According to AM05, SrGaAs in P3m1 has a cell volume V (3 atoms) of 76.18 Å³.
According to SOGGA11, Sn2C in I-4m2 has a volume of the conventional unit cell of 260.0 Å³ and a number of atoms in the cell of 12.